Calculated properties

Formula & Symmetry & Functional & Result \\
\hline
CaAcPuO$_6$ & No. 163 & r2SCAN+U & plutonium 5f occupation number per atom 4.7; plutonium 5f band centre (filled states only, valence band top at zero) -1.82 eV; oxygen 2p occupation number per atom 4.6; oxygen 2p band centre (filled states only, valence band top at zero) -1.87 eV \\
Cs2NaAlCl6 & Fm-3m & r2SCAN+rVV10 & cesium 5p occupation number per atom 6.0; cesium 5p band centre (filled states only, valence band top at zero) -5.78 eV; aluminum 3p occupation number per atom 1.5; chlorine 3p occupation number per atom 5.6; chlorine 3p band centre (filled states only, valence band top at zero) -1.34 eV \\